First-principles data

r2SCAN meta-GGA run on Mg3Y3Au2Cu (space group P-62m, no. 189), under biaxial strain of +2.4% in the (11-20) plane finished: strain normal to the (11-20) plane = -2.588 %